Q: What does r2SCAN+SOC give for Bi$_2$MgPtO$_6$ (P2$_1$/c, monoclinic)?
A: The intrinsic σ/τ along the most conductive axis at 900 K is 0.00048 ×10¹⁸ per Ω m s, the σ$_2$/τ (undoped, 900 K) is 0.00032 ×10¹⁸ per Ω m s and the intrinsic conductivity per relaxation time σ/τ at 900 K along the least conductive axis is 0.00032 ×10¹⁸ per Ω m s.

Task: estimate the r2SCAN+SOC result for Sc2GeS4 (Pnma).
Answer: intrinsic conductivity normalised by the relaxation time τ at 900 K 0.0014 ×10¹⁸ per Ω m s

Task: estimate the r2SCAN+SOC result for Pt$_3$Ga$_7$ (Im-3m, cubic) (remark: The undoped crystal's own electrons and holes change the coefficient by 10 μV/K or more up to 10²¹ per cm³ at 300 K, up to 10²¹ at 600 K and up to 10²¹ at 900 K, and the second set's often at heavier doping and lower temperature too. Those values, of which some even have their sign reversed, hang on the overlap, and on giving electrons and holes the same relaxation time. HSE06 gives these bands no gap).
Answer: intrinsic conductivity normalised by the relaxation time τ at 300 K 450 ×10¹⁸ per Ω m s, intrinsic conductivity normalised by the relaxation time τ at 600 K 440 ×10¹⁸ per Ω m s and intrinsic conductivity normalised by the relaxation time τ at 900 K 440 ×10¹⁸ per Ω m s

Q: What does HSE06+SOC give for La$_2$AuP$_2$O (C2/m, monoclinic)?
A: The intrinsic σ/τ along the most conductive axis at 300 K is 0.14 ×10¹⁸ per Ω m s, the intrinsic σ/τ along the most conductive axis at 600 K is 1.8 ×10¹⁸ per Ω m s, the intrinsic σ/τ along the most conductive axis at 900 K is 5.2 ×10¹⁸ per Ω m s, the σ$_2$/τ (undoped, 300 K) is 0.087 ×10¹⁸ per Ω m s, the σ$_2$/τ (undoped, 600 K) is 1.5 ×10¹⁸ per Ω m s and the σ$_2$/τ (undoped, 900 K) is 4.8 ×10¹⁸ per Ω m s.

Q: What does r2SCAN+SOC give for Ag$_2$CdSnSe$_4$ (I-42m, tetragonal) (remark: The undoped crystal's own electrons and holes change the coefficient by 10 μV/K or more up to 10¹⁸ per cm³ at 300 K, up to 10¹⁹ at 600 K and up to 10²⁰ at 900 K, and the second set's often at heavier doping and lower temperature too. Those values, of which some even have their sign reversed, hang on the gap, and on giving electrons and holes the same relaxation time. r2SCAN usually makes a gap too narrow. HSE06 gives these bands a gap of 0.65 eV)?
A: The intrinsic a-axis conductivity normalised by the relaxation time τ at 300 K is 0.089 ×10¹⁸ per Ω m s, the intrinsic a-axis conductivity normalised by the relaxation time τ at 600 K is 0.73 ×10¹⁸ per Ω m s, the intrinsic a-axis conductivity normalised by the relaxation time τ at 900 K is 1.9 ×10¹⁸ per Ω m s, the ratio of c-axis electrical conductivity to relaxation time at 300 K without doping is 0.058 ×10¹⁸ per Ω m s, the ratio of c-axis electrical conductivity to relaxation time at 600 K without doping is 0.55 ×10¹⁸ per Ω m s and the ratio of c-axis electrical conductivity to relaxation time at 900 K without doping is 1.5 ×10¹⁸ per Ω m s.

Task: estimate the r2SCAN+SOC result for TlAlSe$_2$ (I4/mcm, tetragonal) (remark: The undoped crystal's own electrons and holes change the coefficient by 10 μV/K or more up to 10¹⁸ per cm³ at 600 K and up to 10¹⁹ at 900 K, and the second set's often at heavier doping and lower temperature too. Those values hang on the gap, and on giving electrons and holes the same relaxation time. r2SCAN usually makes a gap too narrow. HSE06 gives these bands a gap of 0.79 eV).
Answer: intrinsic conductivity normalised by the relaxation time τ at 600 K 0.011 ×10¹⁸ per Ω m s and intrinsic conductivity normalised by the relaxation time τ at 900 K 0.15 ×10¹⁸ per Ω m s

Task: estimate the r2SCAN+SOC result for K$_2$CuNbSe$_4$ (Fddd, orthorhombic).
Answer: intrinsic a-axis conductivity normalised by the relaxation time τ at 900 K 0.00026 ×10¹⁸ per Ω m s, ratio of b-axis electrical conductivity to relaxation time at 900 K without doping 0.00010 ×10¹⁸ per Ω m s and ratio of c-axis electrical conductivity to relaxation time at 900 K without doping 1.5e-05 ×10¹⁸ per Ω m s

Task: estimate the r2SCAN+U+SOC result for Ba$_2$Ni$_3$O$_8$ (C2/m, monoclinic) (remark: The undoped crystal's own electrons and holes change the coefficient by 10 μV/K or more up to 10¹⁸ per cm³ at 600 K and up to 10¹⁹ at 900 K, and the second set's often at heavier doping and lower temperature too. Those values hang on the gap, and on giving electrons and holes the same relaxation time. HSE06 gives these bands a gap of 2.23 eV).
Answer: intrinsic σ/τ along the most conductive axis at 600 K 0.0021 ×10¹⁸ per Ω m s, intrinsic σ/τ along the most conductive axis at 900 K 0.067 ×10¹⁸ per Ω m s, σ$_2$/τ (undoped, 600 K) 0.0014 ×10¹⁸ per Ω m s, σ$_2$/τ (undoped, 900 K) 0.045 ×10¹⁸ per Ω m s, intrinsic conductivity per relaxation time σ/τ at 600 K along the least conductive axis 0.00027 ×10¹⁸ per Ω m s and intrinsic conductivity per relaxation time σ/τ at 900 K along the least conductive axis 0.0096 ×10¹⁸ per Ω m s

Q: What does HSE06+SOC give for La$_2$BiO$_5$ (P2$_1$/c, monoclinic)?
A: The intrinsic conductivity per relaxation time σ/τ at 300 K along the least conductive axis is 0.049 ×10¹⁸ per Ω m s, the intrinsic conductivity per relaxation time σ/τ at 600 K along the least conductive axis is 0.23 ×10¹⁸ per Ω m s and the intrinsic conductivity per relaxation time σ/τ at 900 K along the least conductive axis is 0.44 ×10¹⁸ per Ω m s.

Task: estimate the HSE06+SOC result for UN$_2$ (uranium dinitride) (Fm-3m, cubic).
Answer: intrinsic conductivity normalised by the relaxation time τ at 900 K 0.011 ×10¹⁸ per Ω m s

Task: estimate the r2SCAN+SOC result for ZnO (zinc oxide) (P6$_3$mc, hexagonal) (remark: The undoped crystal's own electrons and holes change the coefficient by 10 μV/K or more up to 10¹⁸ per cm³ at 900 K, and the second set's often at heavier doping and lower temperature too. Those values hang on the gap, and on giving electrons and holes the same relaxation time. r2SCAN usually makes a gap too narrow. HSE06 gives these bands a gap of 2.45 eV).
Answer: intrinsic a-axis conductivity normalised by the relaxation time τ at 900 K 0.0071 ×10¹⁸ per Ω m s and ratio of c-axis electrical conductivity to relaxation time at 900 K without doping 0.0071 ×10¹⁸ per Ω m s

Q: What does r2SCAN+SOC give for Na6WP4 (P63mc) (remark: The undoped crystal's own electrons and holes change the coefficient by 10 μV/K or more up to 10¹⁸ per cm³ at 900 K, and the second set's often at heavier doping and lower temperature too. Those values hang on the gap, and on giving electrons and holes the same relaxation time. r2SCAN usually makes a gap too narrow. HSE06 gives these bands a gap of 1.80 eV)?
A: The intrinsic conductivity normalised by the relaxation time τ at 900 K is 0.0019 ×10¹⁸ per Ω m s.